Computed values

Mg2PdSi [P63/mmc, #194] was studied in DFT (r2SCAN), where its absorption of a small sphere in water (400 to 700 nm) equals 15 μm²/μm³ and its absorption of a small sphere in water (700 to 1350 nm) equals 5.8 μm²/μm³.
C6H11Cd2Cl5N2O3 [P-1, #2] was studied in r2SCAN+rVV10, where its elastic constant (C11) equals 35.5 GPa, its elastic constant (C12) equals 13.8 GPa, its elastic constant (C13) equals 8.8 GPa, its elastic constant (C22) equals 36.6 GPa, its elastic constant (C23) equals 11.9 GPa and its elastic constant (C33) equals 30.5 GPa.
Within r2SCAN+D3(BJ), Pt5PdTe12 [C2/m, #12] is found to have a volume of 25.9 Å³ per atom.
NbO on 3C-SiC(110) was studied in r2SCAN with HSE06 band edges (remark: this method failed its lab check), where its electron barrier equals 0.66 eV and its hole barrier equals 1.56 eV.
monolayer BiOI on Pt3Sn(111) was studied in r2SCAN+rVV10, where its unrelaxed work of separation equals 0.369 J/m², its spacing equals 3.464 Å, its work function of the contact equals 5.191 eV and its change of vacuum level on adding the sheet equals -0.382 eV.
C12H10Cl2HgN4O2 [P2/c, #13] was studied in r2SCAN+rVV10, where its bulk over shear modulus equals 2.02, its longitudinal sound speed equals 3.43 km/s, its transverse sound speed equals 1.87 km/s, its mean sound speed equals 2.08 km/s, its Debye temperature equals 278 K and its minimum lattice thermal conductivity equals 0.80 W/(m K).
Within DFT (r2SCAN), K2Cd3F8 [C2/m, #12] is found to have an energy above hull of 41 meV/atom, a cohesive energy of 3.54 eV/atom and a density of 3.99 g/cm³.
AgZnPO4 [I-4] was studied in DFT (r2SCAN), where its energy above hull equals 9 meV/atom, its cohesive energy equals 4.52 eV/atom and its density equals 4.49 g/cm³.
Within DFT (r2SCAN), Ca4Hg3Sb [I4/mmm] is found to have a magnetic moment of 0.00 μB per atom.
Interstitial Os (Os_i) in LiMg4Os2H13 [P63/mmc, #194] was studied in hybrid DFT (HSE06), where its transition level above valence band (+4/+2) equals 0.71 eV, its transition level below conduction band (+4/+2) equals 3.88 eV, its transition level above valence band (+2/0) equals 2.48 eV and its transition level below conduction band (+2/0) equals 2.11 eV.
SrIn8 [I4/mmm, #139] was studied in DFT (r2SCAN), where its shear modulus equals 6.4 GPa, its Young's modulus equals 18.3 GPa, its Poisson ratio equals 0.42, its density equals 6.77 g/cm³, its hydrostatic bulk modulus equals 38.0 GPa and its universal anisotropy index equals 6.8.
Li6Cd5SnSb4 [P1] was studied in r2SCAN+rVV10, where its volume equals 23.2 Å³ per atom.
Sc2GaAl3 [R-3m] was studied in DFT (r2SCAN), where its density equals 3.763 g/cm³, its mean distance to the nearest neighbour equals 2.806 Å, its lattice constant a equals 5.323 Å, its lattice constant c equals 12.98 Å and its mean distance from the Ga site to its 6 nearest neighbours equals 2.653 Å.
Within PBEsol+DMFT, TiMn [P4/nmm, #129] is found to have a largest lasting moment of a d shell in the paramagnet of 0.284 μB, a largest instantaneous moment of a d shell of 2.011 μB and a mass enhancement of the quasiparticles of 1.289.
beta-HfB2O5 was studied in SCAN, where its elastic constant C33 equals 473 GPa, its elastic constant C44 equals 164 GPa and its elastic constant C66 equals 141 GPa.
KAgC2 [P4/mmm, #123] was studied in PBE0, where its computed smallest direct gap equals 4.336 eV.
C8H18N2NiS2 [Pc, #7] was studied in r2SCAN+rVV10, where its volume equals 8.7 Å³ per atom.
MgBe2Te3 [Cc, #9] was studied in DFT-LDA (remark: doubtful: it includes the strain energy of another functional's geometry), where its formation energy equals -0.47 eV per atom.
Rb2KSbSe4 [I-42m] was studied in r2SCAN+rVV10, where its field gradient Vzz (Se) equals 47.9 ×10²¹ V/m² and its field gradient's asymmetry (Se) equals 0.00.
Within r2SCAN+rVV10, a trigonal La2O3(0001)/Ag3AsS4(010) junction is found to have a work of separation of 0.61 J/m², a shortest distance across of 2.31 Å and an interface dipole of -0.57 eV.
Within DFT (r2SCAN), Ba3SrSi2O8 [P-3m1] is found to have an electron density of states mass of 1.3 m_e, an effective density of conduction states at 300 K of 3.8e+19 per cm³, a distance to the next conduction band of 0.00 eV, a hole mass of 4.4 m_e, a hole density of states mass of 8.9 m_e and an effective density of valence states at 300 K of 6.7e+20 per cm³.
Yb2PI [R-3m, #166] was studied in r2SCAN+rVV10, where its volume equals 26.9 Å³ per atom.
Within r2SCAN+rVV10, C14H9Cu2N5S2 [P-1] is found to have a shear modulus of 9.8 GPa, a Young's modulus of 26.0 GPa, a Poisson ratio of 0.33, a density of 2.13 g/cm³, a hydrostatic bulk modulus of 20.8 GPa and a universal anisotropy index of 2.6.
Within DFT (r2SCAN), Cr4Ni15Zn [P4/mmm, #123] is found to have a nearest neighbours (Cr–Ni) of 2.48 Å and a nearest neighbours (Ni–Zn) of 2.49 Å.